Task: estimate the r²SCAN result for tetragonal La2Rh4Sn3Ge [P-4m2].
Answer: permittivity at 633 nm (ε1) -0.03 and permittivity at 633 nm (ε2) 13

Q: What does r²SCAN give for Ca3MgAg2 [P4/mmm]?
A: The permittivity at 633 nm (ε1) is -7.7 and the permittivity at 633 nm (ε2) is 7.3.